Ga$_{2}$Pd$_{5}$Sc in I4/mmm was studied in r2SCAN, where its absorption of a small sphere in water (400 to 700 nm) equals 11 μm²/μm³ and its absorption of a small sphere in water (700 to 1350 nm) equals 5.2 μm²/μm³.
Within r2SCAN+rVV10, Co2MnTe3 in P21/m is found to have a states at Fermi level with spin-orbit coupling of 0.42 per eV per atom.
The point defect Li$_{i}$ in α-AgI$_{3}$O$_{8}$ (chemical potentials set by the host's decomposition products) was studied in r2SCAN with HSE06 band edges (remark: further charges may be stable), where its formation energy with Fermi level at valence band top (charge +1) equals -0.43 eV.
Within r2SCAN, VRuGa in I4mm is found to have a bulk modulus of 212 GPa.
Within r2SCAN, Mn$_{2}$ZrC$_{2}$ in P$\bar{3}$m1 is found to have a unscreened plasma energy of free electrons of 4.02 eV, a least unscreened plasma energy over polarisations of 2.44 eV, a lowest plasmon of 16.01 eV, a plasmonic quality −ε1/ε2 at 633 nm of 0.03, a sunlight absorbed by an opaque piece of 45 % and a daylight through a 10 nm film of 28 %.
La(CN2)F in Cmcm was studied in r2SCAN (remark: without LO-TO splitting), where its top optical phonon equals 2085 cm-1.
Within HSE06, the Mg$_{Hf}$-V$_{O}$ associate in baddeleyite-type HfO$_{2}$ (remark: shallow levels aren't counted) is found to have a lowest stable charge of -2 e.
P63/mmc Mg(10-10) on I41/amd TiO2(101) was studied in r2SCAN+rVV10 with HSE06 band edges (remark: this method failed a lab check: a barrier's change between two metals on one substrate), where its electron barrier equals 0.03 eV and its hole barrier equals 3.57 eV.
Within r2SCAN+U, Mo$_{16}$YO$_{44}$ in P1 (remark: not an altermagnet) is found to have a spin polarisation of a current along its best direction of 0.00 %, a largest altermagnetic splitting of 0.00 eV and a mean altermagnetic splitting of 0.000 eV.
Holes in the valence band of Cd₄TeSeS₂ in I4̄2m was studied in HSE06 + spin-orbit coupling, where its Seebeck coefficient at 900 K (doping 1e+18 per cm³) equals 678 μV/K, its Seebeck coefficient at 900 K (doping 1e+19 per cm³) equals 481 μV/K, its Seebeck coefficient at 900 K (doping 1e+20 per cm³) equals 292 μV/K and its Seebeck coefficient at 900 K (doping 1e+21 per cm³) equals 138 μV/K.
AuAgFe$_{4}$Y$_{6}$ in I4/mmm was studied in r2SCAN (remark: doubtful: it relaxed to a cell whose proportions differ from the given one's by over 8%), where its elastic constant C13 equals 40.07 GPa, its elastic constant C33 equals 124.3 GPa, its elastic constant C44 equals 26.14 GPa, its largest spin moment on one atom equals 2.753 μB, its Poisson's ratio (Hill average) equals 0.293 and its longitudinal speed of sound in a polycrystal equals 4.013 km/s.
Ca$_{3}$BrCl$_{5}$ in Amm2 was studied in MS2, where its calculated smallest direct gap equals 5.397 eV.
SnAgLa$_{2}$ in P2$_{1}$/m was studied in r2SCAN, where its plasma frequency equals 1.78 eV, its rms Fermi velocity equals 2.85 ×10⁵ m/s, its resistivity times mean free path equals 46.3 ×10⁻¹⁶ Ω m², its lowest plasma frequency equals 1.58 eV, its highest plasma frequency equals 2.06 eV and its resistivity times mean free path along best axis equals 35.1 ×10⁻¹⁶ Ω m².
Within r2SCAN+rVV10, CsTmSiS4 in P212121 is found to have an elastic constant (C44) of 12.0 GPa, an elastic constant (C55) of 6.5 GPa and an elastic constant (C66) of 17.9 GPa.
Ca$_{6}$AsP$_{2}$N in P2$_{1}$/c was studied in r2SCAN, where its bulk over shear modulus equals 2.02, its longitudinal sound speed equals 5.74 km/s, its transverse sound speed equals 3.13 km/s, its mean sound speed equals 3.49 km/s, its Debye temperature equals 357 K and its minimum lattice thermal conductivity equals 0.79 W/(m K).
Al$_{5}$InLa$_{5}$ in P$\bar{6}$m2 was studied in r2SCAN, where its elastic constant (C11) equals 102 GPa, its elastic constant (C12) equals 34.2 GPa, its elastic constant (C13) equals 26.5 GPa, its elastic constant (C33) equals 125 GPa and its elastic constant (C44) equals 23.9 GPa.
Within r2SCAN, Sn$_{2}$Se$_{3}$ in R$\bar{3}$m is found to have a ratio of the second-greatest to the greatest of the three principal plasma energies of 1, a share of sunlight that a flat surface absorbs of 56 %, a plasmonic quality −ε1/ε2 at 1550 nm of 0.48, a reflectance at 1550 nm of 68 % and a contrast of the reflectance between polarisations at 1550 nm of 13 points.
Zn$_{5}$AuPd$_{2}$ in I4/mmm was studied in r2SCAN, where its colour CIELAB (L*) equals 87, its colour CIELAB (a*) equals 7, its colour CIELAB (b*) equals 18 and its colour CIELAB (C*) equals 19.
Within HSE06 + spin-orbit coupling, electron carriers in carlfriesite (CaTe$_{3}$O$_{8}$) is found to have a highest power factor over relaxation time (300 K) of 14 ×10¹⁰ W/(m K² s), a highest power factor over relaxation time (600 K) of 33 ×10¹⁰ W/(m K² s) and a highest power factor over relaxation time (900 K) of 47 ×10¹⁰ W/(m K² s).
The point defect Pr$_{Cd}$ in ZnCdS$_{2}$ in Pmc2$_{1}$ was studied in HSE06 (remark: 4f levels left out), where its transition level above valence band (+1/0) equals 2.58 eV and its transition level below conduction band (+1/0) equals 0.03 eV.
Li$_{2}$Ca$_{2}$P$_{6}$O$_{18}$·8H$_{2}$O in P$\bar{1}$ was studied in r2SCAN, where its bulk over shear modulus equals 1.95, its longitudinal sound speed equals 5.38 km/s, its transverse sound speed equals 2.97 km/s, its mean sound speed equals 3.31 km/s, its Debye temperature equals 456 K and its minimum lattice thermal conductivity equals 1.3 W/(m K).
Within r2SCAN, Pt$_{2}$Co in I4/mmm is found to have an interband ε2 (3 eV) of 14 and an interband ε2 (5 eV) of 6.5.
CsB$_{7}$O$_{12}$H$_{2}$ in C2/c was studied in r2SCAN shifted to the HSE06 gap, where its refractive index at 589 nm (at 6° from a) equals 1.52, its refractive index at 589 nm (along b) equals 1.52 and its refractive index at 589 nm (nearly perpendicular to the ab plane) equals 1.58.
Within r2SCAN+rVV10, a self-trapped hole (STH) in PdSe$_{2}$ in P2$_{1}$/c (remark: no self-trapped carrier was found) is found to have a trapping energy of 0.00 eV.